Within r²SCAN, PtGa2Cl6 (space group Fm-3m) is found to have a field gradient Vzz at Cl of 25.45 10²¹ V/m², an asymmetry η of the gradient at Cl of 0.00, a quadrupole resonance frequency of ³⁵Cl of 25.14 MHz and a quadrupole coupling of ³⁵Cl of 50.28 MHz.